HSE06 hybrid DFT run on CrZn2O4 (Imma) finished: sizes of the largest moments within atomic spheres (Cr) = 1.76 μB
DFT (PBEsol) run on Ta5WMn4 (P4/mmm), at 12 GPa finished: volume = 13.9 Å³/atom
r2SCAN+U run on pyroxene-type iron metagermanate finished: energy above hull = 8 meV/atom, density = 5.11 g/cm³
r2SCAN meta-GGA run on hexagonal Mn5Si3 finished: colour CIELAB (L*) = 77, colour CIELAB (a*) = 1, colour CIELAB (b*) = 3, colour CIELAB (C*) = 3
r2SCAN meta-GGA run on SnZrScC (P6_3mc) finished: density of states within about 0.2 eV of the Fermi level = 0.251 states/eV per atom
r2SCAN meta-GGA run on PtBiTeO6 (P-31c) finished: resistivity times mean free path along worst axis = 37.3 ×10⁻¹⁶ Ω m²
r2SCAN with HSE06 band edges run on stannite HgCu2GeS4 finished: p type limit above valence band = 0.18 eV, n type limit below conduction band = 0.24 eV
r2SCAN+U run on GaFeCu2O4 (P-3m1) finished: elastic constant (C11) = 238 GPa, elastic constant (C12) = 87.6 GPa, elastic constant (C13) = 114 GPa, elastic constant (C33) = 492 GPa, elastic constant (C44) = 28.7 GPa, elastic constant (C14) = -2.0 GPa
HSE06 with spin–orbit coupling run on CdCu2GeTe2S2 (Fmm2), electron carriers finished: Seebeck coefficient at 300 K (doping 1e+18 per cm³) = -331 μV/K, Seebeck coefficient at 300 K (doping 1e+19 per cm³) = -162 μV/K, Seebeck coefficient at 300 K (doping 1e+20 per cm³) = -51 μV/K
r2SCAN meta-GGA run on Nd3SbO7 (Cmcm) (remark: 4f levels left out) finished: energy above hull = 0.0 meV/atom, density = 7.00 g/cm³, formation energy with spin-orbit coupling = -3.092 eV/atom
r2SCAN meta-GGA run on MoAcO4Br (C2/m) finished: hole mass (along c) = 0.48 m_e
HSE12s run on AlTa4S8 (F-43m), substitutional bromine on the sulfur site (3-fold site), 12.5% Br finished: density of states within about 0.4 eV of the Fermi level = 0.031 states/eV per atom